Simulation summary

1. Pd₅YZn₂ [#139], spin-orbit: if heavy: phonons alone in r2SCAN, at 300 K phonon-limited resistivity at 300 K in r2SCAN, with any correction for spin-orbit coupling 14.78 μΩ cm, mean free path of electrons at 300 K in r2SCAN, with any correction for spin-orbit coupling 15.2 nm
2. hexagonal Cr₂AlC (0001)/hexagonal VB₂ (101̄1) interface: r2SCAN+rVV10 work of separation 4.82 J/m², shortest distance across 2.02 Å, contact potential 0.02 eV
3. Ge₃Pt₂ [#62]: r2SCAN+SOC (remark: The undoped crystal's own electrons and holes change the coefficient by 10 μV/K or more up to 10²¹ per cm³ at 300 K, up to 10²¹ at 600 K and up to 10²¹ at 900 K, and the second set's often at heavier doping and lower temperature too. Those values, of which some even have their sign reversed, hang on the overlap, and on giving electrons and holes the same relaxation time) undoped Seebeck coefficient (a, 300 K) 7 μV/K, undoped Seebeck coefficient (a, 600 K) 12 μV/K, undoped Seebeck coefficient (a, 900 K) 14 μV/K, undoped Seebeck coefficient (b, 300 K) -5 μV/K, undoped Seebeck coefficient (b, 600 K) -8 μV/K, undoped Seebeck coefficient (b, 900 K) -10 μV/K
4. CaCu₂Si₂ [#139], negative charge carriers (e⁻): r2SCAN+SOC (remark: The undoped crystal's own electrons and holes change the coefficient by 10 μV/K or more up to 10²¹ per cm³ at 300 K, up to 10²¹ at 600 K and up to 10²¹ at 900 K, and the second set's often at heavier doping and lower temperature too. Those values, of which some even have their sign reversed, hang on the overlap, and on giving electrons and holes the same relaxation time. r2SCAN can close a real gap) Seebeck coefficient at 600 K (doping 1e+18 per cm³) 3 μV/K, Seebeck coefficient at 600 K (doping 1e+19 per cm³) 3 μV/K, Seebeck coefficient at 600 K (doping 1e+20 per cm³) 3 μV/K, Seebeck coefficient at 600 K (doping 1e+21 per cm³) 3 μV/K